Simulation summary

Compound & Functional & Result \\
\hline
olivine-type Ca2SiS4 & r²SCAN & fixed-lattice dE_CBM/dT at 300 K -0.28 meV/K; zero-point renormalization of the conduction band minimum at fixed lattice parameters -114 meV; conduction band edge shift at 300 K (fixed lattice) -161 meV \\
wurtzite BP & r²SCAN & temperature derivative of the valence band maximum energy at 300 K without thermal expansion 0.04 meV/K; zero-point shift ΔE_VBM without lattice expansion 45 meV; VBM renormalization at 300 K without thermal expansion 51 meV \\